DFT results

Formula & Symmetry & Theory & Result \\
\hline
Ti3Ir2Zn2 & Cmmm & DFT-r2SCAN & distance to the convex hull 96 meV atom⁻¹; cohesive energy Ec 5.04 eV atom⁻¹; total DOS at the Fermi energy 0.66 per eV per atom; band-structure Sommerfeld coefficient γ_band 10.85 mJ/(mol K²); mass per unit volume 10.51 g cm⁻³; ΔEf with SOC -0.574 eV atom⁻¹ \\
ZrFeIr4Zn2 & P4/mmm & DFT-r2SCAN & distance to the convex hull 33 meV atom⁻¹; cohesive energy Ec 5.72 eV atom⁻¹; total DOS at the Fermi energy 0.20 per eV per atom; band-structure Sommerfeld coefficient γ_band 3.68 mJ/(mol K²); mass per unit volume 14.95 g cm⁻³; ΔEf with SOC -0.471 eV atom⁻¹ \\
HfTi2NbN4 & P2/m & DFT-r2SCAN & distance to the convex hull 73 meV atom⁻¹; cohesive energy Ec 6.88 eV atom⁻¹; total DOS at the Fermi energy 0.41 per eV per atom; band-structure Sommerfeld coefficient γ_band 7.84 mJ/(mol K²); mass per unit volume 8.49 g cm⁻³; ΔEf with SOC -1.712 eV atom⁻¹ \\
Ba2Ir3Al9 & Cmcm & DFT-r2SCAN & distance to the convex hull 48 meV atom⁻¹; cohesive energy Ec 4.76 eV atom⁻¹; total DOS at the Fermi energy 0.27 per eV per atom; band-structure Sommerfeld coefficient γ_band 9.0 mJ/(mol K²); mass per unit volume 6.98 g cm⁻³; ΔEf with SOC -0.632 eV atom⁻¹ \\
ZrFeBC & P4/nmm & DFT-r2SCAN & distance to the convex hull 90 meV atom⁻¹; cohesive energy Ec 6.62 eV atom⁻¹; total DOS at the Fermi energy 0.23 per eV per atom; band-structure Sommerfeld coefficient γ_band 2.20 mJ/(mol K²); mass per unit volume 6.51 g cm⁻³ \\
TiCoIrIn & F-43m & DFT-r2SCAN & distance to the convex hull 3 meV atom⁻¹; cohesive energy Ec 5.24 eV atom⁻¹; total DOS at the Fermi energy 0.34 per eV per atom; band-structure Sommerfeld coefficient γ_band 3.20 mJ/(mol K²); mass per unit volume 11.38 g cm⁻³; ΔEf with SOC -0.497 eV atom⁻¹ \\
Nb5In2 & C2/m & DFT-r2SCAN & distance to the convex hull 56 meV atom⁻¹; cohesive energy Ec 5.31 eV atom⁻¹; total DOS at the Fermi energy 0.88 per eV per atom; band-structure Sommerfeld coefficient γ_band 14.49 mJ/(mol K²); mass per unit volume 8.66 g cm⁻³ \\
Ac2Au4ZnSi3 & P-4m2 & DFT-r2SCAN & distance to the convex hull 0.0 meV atom⁻¹; cohesive energy Ec 4.28 eV atom⁻¹; total DOS at the Fermi energy 0.37 per eV per atom; band-structure Sommerfeld coefficient γ_band 8.6 mJ/(mol K²); mass per unit volume 11.11 g cm⁻³; ΔEf with SOC -0.687 eV atom⁻¹ \\
Ag7Zn3Ga2 & Fmmm & DFT-r2SCAN & distance to the convex hull 50 meV atom⁻¹; cohesive energy Ec 2.50 eV atom⁻¹; total DOS at the Fermi energy 0.28 per eV per atom; band-structure Sommerfeld coefficient γ_band 7.9 mJ/(mol K²); mass per unit volume 9.28 g cm⁻³ \\
La2Rh2In & P4/mbm & DFT-r2SCAN & distance to the convex hull 37 meV atom⁻¹; cohesive energy Ec 5.01 eV atom⁻¹; total DOS at the Fermi energy 0.56 per eV per atom; band-structure Sommerfeld coefficient γ_band 6.65 mJ/(mol K²); mass per unit volume 8.50 g cm⁻³ \\
Hf4CuGaC2 & P-6m2 & DFT-r2SCAN & distance to the convex hull 114 meV atom⁻¹; cohesive energy Ec 6.59 eV atom⁻¹; total DOS at the Fermi energy 0.50 per eV per atom; band-structure Sommerfeld coefficient γ_band 9.44 mJ/(mol K²); mass per unit volume 11.47 g cm⁻³; ΔEf with SOC -0.663 eV atom⁻¹ \\
ZrIrGa2 & Cmcm & DFT-r2SCAN & distance to the convex hull 25 meV atom⁻¹; cohesive energy Ec 5.39 eV atom⁻¹; total DOS at the Fermi energy 0.37 per eV per atom; band-structure Sommerfeld coefficient γ_band 3.52 mJ/(mol K²); mass per unit volume 10.57 g cm⁻³; ΔEf with SOC -0.764 eV atom⁻¹ \\
CoVTe4 & P2/m & r²SCAN+rVV10 & distance to the convex hull 114 meV atom⁻¹; cohesive energy Ec 3.58 eV atom⁻¹; total DOS at the Fermi energy 0.62 per eV per atom; band-structure Sommerfeld coefficient γ_band 8.76 mJ/(mol K²); mass per unit volume 7.04 g cm⁻³; ΔEf with SOC -0.256 eV atom⁻¹ \\
Eu2Tl3In & P3m1 & DFT-r2SCAN & distance to the convex hull 4 meV atom⁻¹; cohesive energy Ec 2.65 eV atom⁻¹; total DOS at the Fermi energy 0.21 per eV per atom; band-structure Sommerfeld coefficient γ_band 2.94 mJ/(mol K²); mass per unit volume 9.66 g cm⁻³; ΔEf with SOC -0.526 eV atom⁻¹ \\
BaPd6Al12 & R-3m & DFT-r2SCAN & distance to the convex hull 59 meV atom⁻¹; cohesive energy Ec 4.31 eV atom⁻¹; total DOS at the Fermi energy 0.25 per eV per atom; band-structure Sommerfeld coefficient γ_band 11.0 mJ/(mol K²); mass per unit volume 5.52 g cm⁻³ \\
Sc2MgAu3 & P-3m1 & DFT-r2SCAN & distance to the convex hull 2 meV atom⁻¹; cohesive energy Ec 4.15 eV atom⁻¹; total DOS at the Fermi energy 0.53 per eV per atom; band-structure Sommerfeld coefficient γ_band 7.56 mJ/(mol K²); mass per unit volume 10.4 g cm⁻³; ΔEf with SOC -0.831 eV atom⁻¹ \\